Sb8Se3S9 [P-1]
functional: HSE06
undoped Seebeck coefficient α at 900 K (scattering rate ∝ DOS): -880 μV K⁻¹

Cu3PSe4 [I-42m]
functional: HSE06+SOC
undoped Seebeck coefficient α at 600 K (scattering rate ∝ DOS): -391 μV K⁻¹
undoped Seebeck coefficient α at 900 K (scattering rate ∝ DOS): -272 μV K⁻¹

ordered RuSb₀.₅As₁.₅ [Pm, No. 6]
functional: HSE06+SOC
undoped Seebeck coefficient α at 300 K (scattering rate ∝ DOS): 742 μV K⁻¹
undoped Seebeck coefficient α at 600 K (scattering rate ∝ DOS): 307 μV K⁻¹
undoped Seebeck coefficient α at 900 K (scattering rate ∝ DOS): 139 μV K⁻¹

Zr₂RuPdSb₂ [I4̄2d, No. 122]
functional: r2SCAN+SOC
remark: The undoped crystal's own electrons and holes change the coefficient by 10 μV/K or more up to 10¹⁹ per cm³ at 900 K, and the second set's often at heavier doping and lower temperature too. Those values hang on the gap, and on giving electrons and holes the same relaxation time. HSE06 gives these bands a gap of 1.14 eV
undoped Seebeck coefficient α at 600 K (scattering rate ∝ DOS): -322 μV K⁻¹
undoped Seebeck coefficient α at 900 K (scattering rate ∝ DOS): -338 μV K⁻¹

CdO [R3m]
functional: r2SCAN+SOC
remark: The undoped crystal's own electrons and holes change the coefficient by 10 μV/K or more up to 10¹⁹ per cm³ at 300 K, up to 10²⁰ at 600 K and up to 10²⁰ at 900 K, and the second set's often at heavier doping and lower temperature too. Those values, of which some even have their sign reversed, hang on the gap, and on giving electrons and holes the same relaxation time. r2SCAN usually makes a gap too narrow. HSE06 gives these bands a gap of 1.05 eV
undoped Seebeck coefficient α at 900 K (scattering rate ∝ DOS): -46 μV K⁻¹

BeZnSn₂As₄ [I4̄, No. 82]
functional: HSE06+SOC
undoped Seebeck coefficient α at 600 K (scattering rate ∝ DOS): -726 μV K⁻¹
undoped Seebeck coefficient α at 900 K (scattering rate ∝ DOS): -414 μV K⁻¹

AlSiSe [R3̄m, No. 166]
functional: HSE06+SOC
undoped Seebeck coefficient α at 900 K (scattering rate ∝ DOS): 314 μV K⁻¹

CdZn2O3 [Cc]
functional: r2SCAN+SOC
remark: The undoped crystal's own electrons and holes change the coefficient by 10 μV/K or more up to 10¹⁸ per cm³ at 600 K and up to 10¹⁹ at 900 K, and the second set's often at heavier doping and lower temperature too. Those values, of which some even have their sign reversed, hang on the gap, and on giving electrons and holes the same relaxation time. r2SCAN usually makes a gap too narrow. HSE06 gives these bands a gap of 1.72 eV
undoped Seebeck coefficient α at 300 K (scattering rate ∝ DOS): -888 μV K⁻¹
undoped Seebeck coefficient α at 600 K (scattering rate ∝ DOS): -411 μV K⁻¹
undoped Seebeck coefficient α at 900 K (scattering rate ∝ DOS): -257 μV K⁻¹

AuIrSe₂ [R3̄m, No. 166]
functional: r2SCAN+SOC
remark: The undoped crystal's own electrons and holes change the coefficient by 10 μV/K or more up to 10¹⁸ per cm³ at 600 K and up to 10¹⁹ at 900 K, and the second set's often at heavier doping and lower temperature too. Those values, of which some even have their sign reversed, hang on the gap, and on giving electrons and holes the same relaxation time. r2SCAN usually makes a gap too narrow. HSE06 gives these bands a gap of 1.40 eV
undoped Seebeck coefficient α at 600 K (scattering rate ∝ DOS): -591 μV K⁻¹
undoped Seebeck coefficient α at 900 K (scattering rate ∝ DOS): -399 μV K⁻¹

WAl5 [P6322]
functional: HSE06+SOC
undoped Seebeck coefficient α at 600 K (scattering rate ∝ DOS): 24 μV K⁻¹
undoped Seebeck coefficient α at 900 K (scattering rate ∝ DOS): 28 μV K⁻¹

RhPS₄ [P1̄, No. 2]
functional: r2SCAN+SOC
remark: The undoped crystal's own electrons and holes change the coefficient by 10 μV/K or more up to 10¹⁸ per cm³ at 900 K, and the second set's often at heavier doping and lower temperature too. Those values hang on the gap, and on giving electrons and holes the same relaxation time. r2SCAN usually makes a gap too narrow. HSE06 gives these bands a gap of 2.11 eV
undoped Seebeck coefficient α at 900 K (scattering rate ∝ DOS): -149 μV K⁻¹

NaBaP [P-62m]
functional: r2SCAN+SOC
undoped Seebeck coefficient α at 900 K (scattering rate ∝ DOS): -366 μV K⁻¹

Sr₅Bi₃F [I4/mcm, No. 140]
functional: HSE06+SOC
undoped Seebeck coefficient α at 300 K (scattering rate ∝ DOS): -61 μV K⁻¹
undoped Seebeck coefficient α at 600 K (scattering rate ∝ DOS): -37 μV K⁻¹
undoped Seebeck coefficient α at 900 K (scattering rate ∝ DOS): -24 μV K⁻¹

Ta₃Sb [Pm3̄n, No. 223]
functional: r2SCAN+SOC
remark: The undoped crystal's own electrons and holes change the coefficient by 10 μV/K or more up to 10²¹ per cm³ at 300 K, up to 10²¹ at 600 K and up to 10²¹ at 900 K, and the second set's often at heavier doping and lower temperature too. Those values hang on the overlap, and on giving electrons and holes the same relaxation time. HSE06 gives these bands no gap
undoped Seebeck coefficient α at 300 K (scattering rate ∝ DOS): -16 μV K⁻¹
undoped Seebeck coefficient α at 600 K (scattering rate ∝ DOS): -30 μV K⁻¹
undoped Seebeck coefficient α at 900 K (scattering rate ∝ DOS): -42 μV K⁻¹

KBiP₂S₆ [P2₁, No. 4]
functional: r2SCAN+SOC
undoped Seebeck coefficient α at 900 K (scattering rate ∝ DOS): -221 μV K⁻¹

BaAuGa [P213]
functional: r2SCAN+SOC
remark: The undoped crystal's own electrons and holes change the coefficient by 10 μV/K or more up to 10²¹ per cm³ at 300 K, up to 10²¹ at 600 K and up to 10²¹ at 900 K, and the second set's often at heavier doping and lower temperature too. Those values hang on the overlap, and on giving electrons and holes the same relaxation time. r2SCAN can close a real gap. HSE06 gives these bands no gap
undoped Seebeck coefficient α at 300 K (scattering rate ∝ DOS): -7 μV K⁻¹
undoped Seebeck coefficient α at 600 K (scattering rate ∝ DOS): -14 μV K⁻¹
undoped Seebeck coefficient α at 900 K (scattering rate ∝ DOS): -15 μV K⁻¹